{"formula": "GaGeSb(01-11)", "sg": "P-3m1", "xc": "r2SCAN meta-GGA", "remark": "on (01−11), next to Ge and Sb", "adsorption energy ΔE_ads of H2 dissociated into neighboring fragments, calculated with r2SCAN [eV]": -0.84}